Q: What does HSE06+BSE give for ordered Cs0.5Rb0.5CN (space group Pmm2, orthorhombic)?
A: The E_b^exc of the direct-exciton ground state is 3.130 eV, the lowest optically allowed excitonic transition energy is 3.741 eV and the n_BSE(589 nm) is 1.575.

Q: What does HSE06+BSE give for Ba2LaNbO6 (space group R-3, rhombohedral) (remark: doubtful)?
A: The E_b^exc of the direct-exciton ground state is 0.689 eV, the lowest optically allowed excitonic transition energy is 4.284 eV and the n_BSE(589 nm) is 2.235.